[HSE06+D3(BJ)] Bi₃SbTe₄S₂ (space group Pm): directionally averaged hole effective mass (harmonic mean) = 0.083 m_e, Bi₂Te₂S–Sb₂Te₂S mixing energy (R3̄m endmembers as reference) = 2.221 meV atom⁻¹
[PBEsol] yttrium zirconium oxide (YZrO₂) (space group P4/mmm): C13 = 71.39 GPa, C33 = 418.0 GPa, C44 = 29.87 GPa, unscreened plasma energy averaged over polarisation directions = 7.375 eV, Drude plasma frequency for light polarized in the basal plane = 7.708 eV, intraband plasma energy for polarisation parallel to the c axis = 6.659 eV
[r2SCAN] molybdenum nickel silicide (MoNi₂Si₂) (space group P4/mbm): nearest-neighbour bond length d(Ni–Si) = 2.36 Å, nearest-neighbour bond length d(Mo–Si) = 2.57 Å
[r2SCAN+U] cesium barium titanium fluoride (CsBa₂Ti₂F₁₁) (space group I4̄m2): Ti quadrupolar coupling magnitude = 53.2 MHz, highest nuclear quadrupole resonance frequency of titanium = 11.3 MHz
[r2SCAN] C15b CaMgNi₄: centroid of the Ca-projected phonon DOS = 216 cm⁻¹, centroid of the Mg-projected phonon DOS = 218 cm⁻¹, centroid of the Ni-projected phonon DOS = 173 cm⁻¹
[PBEsol] strontium peroxide(010) (space group C2/c), d_slab = 5.7 Å: surface ionisation energy = 2.78 eV
[HSE06] intermetallic Sc₂ZrZn (space group P4/mmm), neutral Sc_Zr center, 32-atom cell, μ_i = μ_i(pure element) (remark: doubtful: it includes the strain energy of another functional's geometry): ΔE_f = 0.06 eV
[r2SCAN] U₂SbN₂ (space group I4/mmm): mean Bader charge on uranium atoms = 2.08 e, mean Bader charge on antimony atoms = -1.14 e, mean Bader charge on nitrogen atoms = -1.51 e